Calculated properties

Si→S substitution at the NiSi₂/Si(111) interface (type A), 1.95×10¹⁴ per cm² by r²SCAN (remark: a lone dopant may differ; an idealized interface; this method failed its lab check) → energy relative to the main interface site (in place of Si, in the interior of Si) 0.67 eV, energy relative to the main interface site (in place of Si, in the sixth atomic layer of Si) 0.68 eV, energy relative to the main interface site (in place of Si, in the third atomic layer of Si) 0.69 eV, energy relative to the main interface site (in place of Si, in the second atomic layer of Si) 0.44 eV, energy relative to the main interface site (in place of Si, in the first atomic layer of Si) 0.51 eV, energy relative to the main interface site (in place of Si, in the first atomic layer of NiSi2) 0.00 eV
BaTiAs₂O₈ in #147 by MACE-MPA-0+D3(BJ) (machine-learned potential) (remark: without LO-TO splitting) → top optical phonon 892 cm⁻¹
NaCaIrH₆ in #131 by r²SCAN (remark: doubtful) → mean electron mass 0.54 electron masses
L1₂-ordered Pd₃Ag, (111) slab, 4.5 Å film by r²SCAN → work function 5.0 eV
amorphous SiO2/largely crystalline HfO2 with an oxide layer of 75% Ta and 25% Nb by r²SCAN (remark: a learned potential made the glass) → threshold shift -0.196 V, added thickness 3.336 Å, energy per cation from its crystalline oxide 0.142 eV
Zr₄CoBi in #11 by r²SCAN → quadrupole coupling size (Bi) 270 MHz, highest NQR line (Bi) 41.8 MHz
Cs₂Ru(NO)Cl₅·2H₂O in #14, Cs vacancy diffusion, ion charge: 1, path: the easiest by r²SCAN on a learned potential's paths → migration barrier 0.51 eV
Y₆Rh₄Zn₃Au₃ in #38 by r²SCAN → density 8.754 g/cm³, mean distance to the nearest neighbour 2.737 Å, lattice constant a 7.509 Å, lattice constant b 12.38 Å, lattice constant c 7.071 Å, mean distance from Au to its 10 nearest neighbours 3.043 Å